* Sr3TeS2 (P-3m1): r2SCAN+rVV10 electron effective mass m* 0.40 mₑ
* Tl4CaU3O12 (Im-3m): r²SCAN electron effective mass m* 6.20 mₑ